Within DFT (LDA), NiAs-type BaO (space group P6₃/mmc) is found to have a unit cell volume of 78.08 Å³, a number of atoms in the cell of 4 and a volume per atom of 19.52 Å³.

Within DFT-PBEsol, chalcopyrite CdGeP₂ is found to have a volume of the unit cell of 354.6 Å³ and a number of formula units Z of 4.

Within DFT-PBEsol, monoclinic PdAg₂F₅ (space group C2/m) is found to have a cell volume V (16 atoms) of 225.7 Å³.

Within DFT (r2SCAN), rhombohedral IrF₃ (space group R3̄c) is found to have a unit cell volume (hexagonal axes, Z = 6) of 290.2 Å³.